Crystal, Space group, Theory, Result
Al4Zn2PdNiEu2, Amm2, r²SCAN, cell volume (20 atoms) 379.2 Å³
Ga5InP3Sb3, P3m1, r²SCAN, cell volume 304.1 Å³; number of formula units Z 1